formula & space group & theory & result \\
\hline
PtAs2 & Pa-3 & DFT (r2SCAN) & cell volume V 217.0 Å³; number of formula units Z 4 \\
L10 PtZn & P4/mmm & DFT (LDA) & cell volume V (2 atoms) 27.08 Å³; volume per atom 13.54 Å³ \\
VCrCoGa & F$\bar{4}$3m, no. 216 & DFT (r2SCAN) & unit-cell volume (16 atoms) 198.2 Å³ \\
Sr$_{2}$Ni$_{5}$Cu$_{12}$ & R$\bar{3}$m, no. 166 & DFT (r2SCAN) & volume of the conventional unit cell (hexagonal axes, Z = 3) 776.3 Å³; volume per atom 13.62 Å³ \\